Computed values

## rhombohedral lutetium cobalt copper oxide (Lu₂CoCuO₆) [R3̄]
r2SCAN results
unit cell volume (hexagonal axes, Z = 3): 310.4 Å³

## orthorhombic Rh-Pt-Al compound RhPtAl₂ [Pmmm]
r2SCAN results
unit cell volume (4 atoms): 55.24 Å³

## Ag2BiSnTe4 [P2/m]
r2SCAN+rVV10 results
unit cell volume (8 atoms): 225.0 Å³
volume per atom: 28.12 Å³

## orthorhombic GeS [Pnma]
rev-vdW-DF2 results
unit cell volume (8 atoms): 166.8 Å³